{"compound": "Ba4As2HBr", "space_group": "R-3m", "method": "DFT (PBEsol)", "unit cell volume (hexagonal axes, 24 atoms) [Å³]": 797.4}
{"compound": "Na6Li16Au7", "space_group": "Fm-3m", "method": "DFT (r2SCAN)", "volume of the unit cell (Z = 4) [Å³]": 2192}
{"compound": "FeNiB2", "space_group": "Pmn21", "method": "DFT (r2SCAN)", "cell volume [Å³]": 63.44, "number of atoms in the cell": 8}
{"compound": "W3ReSi8", "space_group": "P4/mmm", "method": "DFT (r2SCAN)", "unit-cell volume [Å³]": 159.7, "number of atoms in the cell": 12}
{"compound": "Y7InTa24N48", "space_group": "Cm", "method": "r2SCANh", "cell volume [Å³]": 1805, "number of formula units Z": 2, "volume per atom [Å³]": 11.28}
{"compound": "Sr8MgIn2", "space_group": "Immm", "method": "r2SCAN+D3(BJ)", "volume of the unit cell [Å³]": 898.9, "number of formula units Z": 2}
{"compound": "NbIr3", "space_group": "P63/mmc", "method": "DFT-LDA", "conventional cell volume (Z = 2) [Å³]": 115.2}
{"compound": "GaAl5N5As", "space_group": "Cm", "method": "rVV10", "unit cell volume (24 atoms) [Å³]": 301.1, "volume per atom [Å³]": 12.55}
{"compound": "Zr6Pd2Au", "space_group": "I4/mmm", "method": "DFT (r2SCAN)", "conventional cell volume (Z = 2) [Å³]": 367.0, "volume per atom [Å³]": 20.39}
{"compound": "B1 BaSe", "method": "vdW-DF2", "unit cell volume (Z = 4) [Å³]": 315.6, "volume per atom [Å³]": 39.45}
{"compound": "YMnFeO4", "space_group": "P4122", "method": "DFT (r2SCAN)", "cell volume V [Å³]": 345.8, "number of atoms in the cell": 28}
{"compound": "Tl2HfCl4Br2", "space_group": "C2/m", "method": "rMS-RPBEl", "remark": "doubtful: it relaxed to a cell whose proportions differ from the given one's by over 8%", "cell volume [Å³]": 699.9, "number of formula units Z": 2}
{"compound": "CaTl2Bi2", "space_group": "P63/mmc", "method": "DFT (r2SCAN)", "volume of the unit cell (10 atoms) [Å³]": 365.4, "volume per atom [Å³]": 36.54}
{"compound": "B2NAs", "space_group": "P3m1", "method": "GFN1-xTB (tight binding)", "unit cell volume (4 atoms) [Å³]": 39.04, "volume per atom [Å³]": 9.760}
{"compound": "Zn3S2Se", "space_group": "Imm2", "method": "DFT-LDA", "conventional cell volume (Z = 2) [Å³]": 233.2}
{"compound": "TiMoCSn", "space_group": "Pmm2", "method": "MACE-MPA-0 (machine-learned potential)", "unit cell volume (4 atoms) [Å³]": 69.28, "volume per atom [Å³]": 17.32}
{"compound": "Tl3SO4F", "space_group": "P-43m", "method": "SevenNet-l3i5 (machine-learned potential)", "unit cell volume (Z = 1) [Å³]": 185.6}
{"compound": "Sr3Zr2O7", "space_group": "I4/mmm", "method": "SevenNet-0 (machine-learned potential)", "unit-cell volume [Å³]": 370.9, "number of formula units Z": 2}
{"compound": "Bi2OS2", "space_group": "P4/nmm", "method": "rev-vdW-DF2", "volume of the conventional unit cell (10 atoms) [Å³]": 220.2}
{"compound": "CdSnGeZnS4", "space_group": "Pm", "method": "DFT (r2SCAN)", "cell volume V [Å³]": 188.2, "number of formula units Z": 1}
{"compound": "Cu2MgGeTe4", "space_group": "I-42m", "method": "DFT (r2SCAN)", "cell volume V (Z = 2) [Å³]": 455.4, "volume per atom [Å³]": 28.46}
{"compound": "In2SnS", "space_group": "Pmm2", "method": "DFT (r2SCAN)", "unit-cell volume [Å³]": 124.7, "number of formula units Z": 1}
{"compound": "PdAu", "space_group": "P-6m2", "method": "DFT (PBEsol)", "volume of the unit cell (2 atoms) [Å³]": 31.57}
{"compound": "AgAu2Zn2", "space_group": "C2/m", "method": "DFT (r2SCAN)", "volume of the unit cell [Å³]": 160.2, "number of atoms in the cell": 10}